## Cd3ZnTe4 (P-43m), Cd vacancy
r2SCAN+rVV10 with HSE06 band edges results
double acceptor level (-/2-) above Ev: 0.54 eV
double acceptor level (-/2-) below Ec: 1.17 eV

## tilasite (CaMg(AsO4)F), Mn-for-Mg substitution (Mn_{Mg})
r2SCAN with HSE06 band edges results
double donor level (2+/+) above Ev: 1.80 eV
double donor level (2+/+) below Ec: 4.51 eV
donor level (+/0) above Ev: 3.06 eV
donor level (+/0) below Ec: 3.25 eV

## Sn7GeO16 (Immm, #71), Sb-for-Sn substitution (Sb_{Sn}), 2a (0, 0, 0)
DD-RSH-CAM results
donor level (+/0) above Ev: 4.13 eV
donor level (+/0) below Ec: 0.02 eV

## SrLaAsSe (R3m, #160), La-on-Sr antisite (La_{Sr})
r2SCAN+rVV10 with HSE06 band edges results
donor level (+/0) above Ev: 1.35 eV
donor level (+/0) below Ec: 0.02 eV

## takedaite (Ca3(BO3)2), Si-for-B substitution (Si_{B})
DD-RSH-CAM results
donor level (+/0) above Ev: 5.10 eV
donor level (+/0) below Ec: 3.69 eV
acceptor level (0/-) above Ev: 5.36 eV
acceptor level (0/-) below Ec: 3.43 eV

## theta-Al2O3, N–Hf complex (N_{O}–Hf_{Al})
PBE0 results
remark: the host may rearrange around Hf_Al–N_O(+3)
triple donor level (3+/2+) above Ev: 0.46 eV

## C6H4N4O3Zn (P21/c, #14), Cl-for-O substitution (Cl_{O}), 4e site (0.29, 0.55, 0.7)
r2SCAN+rVV10 with HSE06 band edges results
donor level (+/0) above Ev: 1.31 eV
donor level (+/0) below Ec: 2.91 eV
acceptor level (0/-) above Ev: 1.77 eV
acceptor level (0/-) below Ec: 2.45 eV

## Zn2Si2SbAs3 (C2, #5), Li-for-Zn substitution (Li_{Zn})
DD-RSH-CAM results
acceptor level (0/-) above Ev: 0.02 eV
acceptor level (0/-) below Ec: 1.38 eV

## amorphous hafnium-silicon-oxygen (16.7 at.% Hf, 16.7 at.% Si and 66.7 at.% O), interstitial F (F_{i}), mean value for the sites sampled
hybrid DFT (HSE06) results
remark: this method failed its lab check; a learned potential made the glass; the carrier often lies away from the defect
acceptor level (0/-) above Ev: 1.01 eV
acceptor level (0/-) below Ec: 4.93 eV

## Ag2Ga2TeSe3 (C2, #5), F-for-Te substitution (F_{Te})
r2SCAN+rVV10 with HSE06 band edges results
transition level (+/-) above Ev: 0.93 eV
transition level (+/-) below Ec: 0.44 eV

## amorphous hafnium-silicon-nitrogen-oxygen (18.2 at.% Hf, 18.2 at.% Si, 18.2 at.% N and 45.5 at.% O), C-for-O substitution (C_{O}), mean value for the sites sampled
DFT (r2SCAN) results
remark: the same calculation in HSE06 failed its lab check in oxides; a learned potential made the glass
double donor level (2+/+) above Ev: 1.20 eV
donor level (+/0) above Ev: 1.45 eV
acceptor level (0/-) above Ev: 1.34 eV
double acceptor level (-/2-) above Ev: 1.91 eV
transition level (2+/0) above Ev: 1.32 eV
transition level (+/-) above Ev: 1.40 eV

## Y$_{3}$ONS$_{2}$ (C2/m, No. 12), substitutional manganese impurity at the yttrium site, Wyckoff site 4i, x = 0.39, y = 0, z = 0.06
DD-RSH-CAM results
donor level (+/0) above Ev: 0.47 eV
donor level (+/0) below Ec: 3.33 eV
acceptor level (0/-) above Ev: 1.21 eV
acceptor level (0/-) below Ec: 2.59 eV

## Cu2Ga2Se3S (C2, #5), S-site vacancy (V_{S})
r2SCAN with HSE06 band edges results
double acceptor level (-/2-) above Ev: 1.50 eV
double acceptor level (-/2-) below Ec: 0.04 eV

## BaSbO2Cl (Cmcm, #63), Sb-on-Ba antisite (Sb_{Ba})
hybrid DFT (HSE06) results
remark: further charges may be stable
transition level (+/-) above Ev: 2.86 eV
transition level (+/-) below Ec: 1.13 eV
transition level (-/3-) above Ev: 3.21 eV
transition level (-/3-) below Ec: 0.77 eV

## B4 ZnO, zinc divacancy (V_{Zn}–V_{Zn})
DFT (r2SCAN) results
remark: the host may rearrange around v_Zn–v_Zn(0); the host may rearrange around v_Zn–v_Zn(-1)
acceptor level (0/-) above Ev: 0.23 eV

## AgInGeTe4 (I-4, #82), F-for-Te substitution (F_{Te})
r2SCAN+rVV10 with HSE06 band edges results
transition level (+/-) above Ev: 0.55 eV
transition level (+/-) below Ec: 0.80 eV

## MgBeS2 (I-42d, #122), interstitial H (H_{i})
r2SCAN with HSE06 band edges results
transition level (+/-) above Ev: 2.33 eV
transition level (+/-) below Ec: 1.85 eV

## Sr2CaWO6 (P21/c), Li on Sr's site
hybrid DFT (HSE06) results
remark: further charges may be stable
transition level (+/-) above Ev: 1.10 eV
transition level (+/-) below Ec: 3.53 eV

## Zr2WO4(PO4)2 (Pbcn), interstitial W
hybrid DFT (HSE06) results
remark: further charges may be stable
triple donor level (3+/2+) above Ev: 3.32 eV
triple donor level (3+/2+) below Ec: 1.96 eV
double donor level (2+/+) above Ev: 3.94 eV
double donor level (2+/+) below Ec: 1.34 eV
donor level (+/0) above Ev: 5.09 eV
donor level (+/0) below Ec: 0.19 eV

## pyrite-type PtP2, Ge-for-P substitution (Ge_{P})
DD-RSH-CAM results
acceptor level (0/-) above Ev: 0.00 eV
acceptor level (0/-) below Ec: 1.39 eV

## AlAsO4 (P3121), interstitial H
hybrid DFT (HSE06) results
remark: further charges may be stable
transition level (+/-) above Ev: 4.32 eV
transition level (+/-) below Ec: 1.97 eV

## cubic Y2O3 (Ia-3, #206), Ge–Ca complex (Ge_{Y}–Ca_{Y})
hybrid DFT (HSE06) results
double donor level (2+/+) above Ev: 0.54 eV
double donor level (2+/+) below Ec: 5.12 eV
donor level (+/0) above Ev: 0.96 eV
donor level (+/0) below Ec: 4.70 eV
transition level (0/2-) above Ev: 3.95 eV
transition level (0/2-) below Ec: 1.71 eV

## monoclinic ZrO2 (P21/c, #14), F–N complex (F_{i}–N_{O})
hybrid DFT (HSE06) results
remark: N_O–F_i(+6) can rearrange into a lower defect; the host may rearrange around N_O–F_i(+6); N_O–F_i(+6) may not be converged; N_O–F_i(+4) can rearrange into a lower defect; the host may rearrange around N_O–F_i(+4); N_O–F_i can rearrange into a lower defect
transition level (6+/4+) above Ev: 0.54 eV
transition level (6+/4+) below Ec: 4.66 eV

## CsCa(N3)3·H2O (P-1), N vacancy, site 2i at 0.04 0.82 0.45
hybrid DFT (HSE06) results
donor level (+/0) above Ev: 3.67 eV
donor level (+/0) below Ec: 1.74 eV
acceptor level (0/-) above Ev: 4.71 eV
acceptor level (0/-) below Ec: 0.70 eV

## Ba3SrZn2W2O12 (R3m, #160), O-site vacancy (V_{O}), at (0.17, 0.83, 0.08) on the 9b Wyckoff position
hybrid DFT (HSE06) results
remark: further charges may be stable
transition level (2+/0) above Ev: 3.62 eV
transition level (2+/0) below Ec: 0.87 eV

## TlTaS3 (Pnma, #62), Tl-on-S antisite (Tl_{S}), crystallographic site 4c, frac. coords. [0.31, 0.25, 0.5]
r2SCAN with HSE06 band edges results
remark: further charges may be stable
triple donor level (3+/2+) above Ev: 0.64 eV
triple donor level (3+/2+) below Ec: 0.46 eV

## FeSi4P4 (P1), P vacancy, site 1a at 0.76 0.64 0.56
r2SCAN with HSE06 band edges results
remark: further charges may be stable
donor level (+/0) above Ev: 1.29 eV
donor level (+/0) below Ec: 0.58 eV
acceptor level (0/-) above Ev: 1.45 eV
acceptor level (0/-) below Ec: 0.42 eV
double acceptor level (-/2-) above Ev: 1.73 eV
double acceptor level (-/2-) below Ec: 0.14 eV

## La4Al2O9 (P21/c, #14), Zr-for-La substitution (Zr_{La}), 4e site (0.47, 0.58, 0.19)
DD-RSH-CAM results
donor level (+/0) above Ev: 6.10 eV
donor level (+/0) below Ec: 1.10 eV
acceptor level (0/-) above Ev: 6.62 eV
acceptor level (0/-) below Ec: 0.59 eV

## amorphous ZnSnO3, O vacancy, mean over sites
DFT (r2SCAN) results
remark: the same calculation in HSE06 failed its lab check; a learned potential made the glass; only 2 of 6 sites gave a value
transition level (0/2-) above Ev: 2.39 eV

## Cs2Te2 (Pbam, #55), Te-site vacancy (V_{Te})
hybrid DFT (HSE06) results
acceptor level (0/-) above Ev: 1.53 eV
acceptor level (0/-) below Ec: 0.30 eV
double acceptor level (-/2-) above Ev: 1.68 eV
double acceptor level (-/2-) below Ec: 0.15 eV

## K2TeO3 (P-3), K vacancy, site 1b at 0 0 0.5
r2SCAN with HSE06 band edges results
remark: further charges may be stable
acceptor level (0/-) above Ev: 1.47 eV
acceptor level (0/-) below Ec: 3.29 eV

## quartz (SiO2) (P3221, #154), Hf–As complex (Hf_{Si}–As_{Si})
DFT (r2SCAN) results
remark: As_Si–Hf_Si(-1) has rearranged away from the named sites; the host may rearrange around As_Si–Hf_Si(-1)
transition level (+/-) above Ev: 3.00 eV